Calculated properties

Al/CdSe (0001) by DFT (r2SCAN) => areal energy density of the interface 0.312 J/m2
BaSm2FeS5 (space group I4/mcm, #140) by DFT (r2SCAN) => stiffness matrix element C11 114 GPa, stiffness matrix element C12 50.3 GPa, stiffness matrix element C13 42.4 GPa, stiffness matrix element C33 122 GPa, stiffness matrix element C44 39.8 GPa, stiffness matrix element C66 44.1 GPa
SrTeS2 (space group C2/c, #15) by r²SCAN+rVV10 => nearest-neighbour bond length d(Te–S) 2.43 angstrom, nearest-neighbour bond length d(Sr–S) 2.96 angstrom
LaSn2(001) surface (space group Cmmm, #65), terminated by a half-occupied layer of Sn, with La2Sn beneath by DFT (r2SCAN) => work function φ 3.84 eV
Cu2Au3Zn4 (space group Immm, #71) by DFT (r2SCAN) => ε2^inter(3 eV) 9.8, ε2^inter(5 eV) 4.6
Hg8Cd3TaTe8S4 (space group Cm, #8) by hybrid DFT (HSE06) => computed band gap 0.00 eV
Na2S5 (110)/InSb (110) interface by r²SCAN+rVV10 => separation work 0.266 J/m2, shortest distance across the interface 2.58 angstrom, interface dipole potential step ΔV -1.21 eV
NbPd3Ge2 (space group P63/mmc), on the lattice of NbNi3Ge2 by DFT (LDA) => DOS within ~0.4 eV of EF 0.583 states/eV per atom
Rb3NaCu2F9 (space group P-3m1) by DFT (r2SCAN) => largest spin magnetic moment in an atom-centered sphere 0.98 μB
Tl (10-10)/Al6Ge5 (10-11) Schottky contact by r²SCAN+rVV10 with HSE06 band edges (remark: this method failed a lab check: a barrier's change between two metals on one substrate) => n-type SBH 0.411 eV, p-type SBH 0.397 eV
Ti2Ru3Bi2 (space group R3m, #160) by BLYP (remark: doubtful: it includes the strain energy of another functional's geometry) => enthalpy of formation -0.05 eV atom⁻¹
a-TaAlHfOx (Ta:Al:Hf = 64:19:17) by r²SCAN+rVV10 (remark: a learned potential made the glass) => Cahill-Pohl minimum thermal conductivity at 300 K 0.84 W/(m·K), glass-limit thermal conductivity from Cahill's formula for T ≫ ΘD 0.92 W/(m·K), longitudinal sound velocity vl 4.34 km/s, transverse sound velocity 2.41 km/s
a-SbTeSe (atomic ratio Sb:Te:Se = 20:20:60) by r²SCAN+rVV10 (remark: a learned potential made the glass; this method failed its lab check; its conductivities tend to be low) => Allen-Feldman thermal conductivity at 100 K 0.147 W/(m·K), Allen-Feldman thermal conductivity at 150 K 0.154 W/(m·K), Allen-Feldman thermal conductivity at 200 K 0.156 W/(m·K), Allen-Feldman thermal conductivity at 250 K 0.158 W/(m·K), Allen-Feldman thermal conductivity at 400 K 0.159 W/(m·K), Allen-Feldman thermal conductivity at 500 K 0.160 W/(m·K)
ordered ZnSe0.4Te0.6 (space group R3m, #160) by Stillinger-Weber (force field) (remark: without LO-TO splitting) => maximum zone-center phonon frequency (no LO-TO splitting) 317 1/cm
CsIn2Br3 (space group Pmc21, #26) by r²SCAN + SOC => valence-band spin-splitting energy 0.00 meV, linear-in-k valence-band spin-splitting parameter 0.08 eV Å, conduction band spin-splitting energy 0.00 meV
Ba3Sb2S7 (space group C2/c, #15), chlorine at the sulfur position, 8f position, fractional coordinates 0.25, 0.1, 0.63, synthesis conditions most favouring the defect by r²SCAN+rVV10 with HSE06 band edges (remark: further charges may be stable) => defect formation energy at the valence band maximum (q = +1) -0.18 eV, defect formation energy at the valence band maximum (q = 0) 1.28 eV, defect formation energy at the valence band maximum (q = -1) 2.03 eV
LiGe2N3 (space group Cmc21, #36), holes by HSE06 + SOC => absolute Seebeck coefficient S(T = 900 K) at doping level N = 1e+18 cm⁻³ 857 μV K⁻¹, absolute Seebeck coefficient S(T = 900 K) at doping level N = 1e+19 cm⁻³ 659 μV K⁻¹, absolute Seebeck coefficient S(T = 900 K) at doping level N = 1e+20 cm⁻³ 461 μV K⁻¹, absolute Seebeck coefficient S(T = 900 K) at doping level N = 1e+21 cm⁻³ 266 μV K⁻¹
C4H10Cl4MoO2 (space group Cc, #9) by r²SCAN+rVV10 => principal component of the electric field gradient at the molybdenum site -12.0 ×10²¹ V/m², Mo quadrupolar asymmetry parameter ηQ 0.45, magnitude of the Mo quadrupole coupling constant 6.37 MHz, highest NQR transition frequency for Mo 1.84 MHz
C8H8N2 (space group P212121, #19) by hybrid DFT (HSE06) => computed Eg^dir 3.85 eV, computed electronic band gap Eg with SOC included 3.85 eV
Th2Pt3CuAl4 (space group P-4m2, #115) by DFT (r2SCAN) => plasma energy 4.05 eV, RMS Fermi velocity 4.55 ×10⁵ m/s, ρλ 14.5 ×10⁻¹⁶ Ω m², smallest principal plasma frequency 2.22 eV, largest intraband plasma frequency 4.70 eV, ρλ product along the best axis 10.9 ×10⁻¹⁶ Ω m²
Pb3MnCl8 (space group C222) by r²SCAN+U+rVV10 => VB effective density of states at 300 K 1.4e+19 per cm³, valence-band separation Ev1 − Ev2 within the VBM spin channel 0.36 eV, separation of the valence-band edges of the two spin channels 0.09 eV
Pr3Zn11 (space group Immm, #71) by DFT (r2SCAN) => temperature coefficient of resistivity at 300 K 0.35 % per K, 77 K resistivity 14 μΩ cm, resistivity of a 8 nm nanowire along the most favorable of the three axes at 300 K 60 μΩ cm, current-weighted electron mean free path at 300 K 3.9 nm, transport relaxation time τtr (Drude model, 300 K) 6.7 fs, electronic thermal conductivity κe at 300 K estimated using the Wiedemann-Franz law 11 W/(m·K)
ScRhPtSn (space group I-4m2, #119) by PET-MAD-S 1.6 (machine-learned potential) => lowest Γ-point phonon frequency excluding acoustic modes (imaginary reported as negative) 80.36 1/cm
NbRu2Ir (space group P4/mmm, #123) by DFT (r2SCAN) => plasma energy 7.22 eV, RMS Fermi velocity 5.56 ×10⁵ m/s, ρλ 5.84 ×10⁻¹⁶ Ω m², smallest principal plasma frequency 7.16 eV, largest intraband plasma frequency 7.32 eV, ρλ product along the best axis 5.70 ×10⁻¹⁶ Ω m²